DFT results

According to HSE06, InTlK4Cl6 (C2/m) has a minimum first-shell distance around Cl of 3.162 Å and a maximum distance from Cl to its first-shell neighbors of 3.251 Å.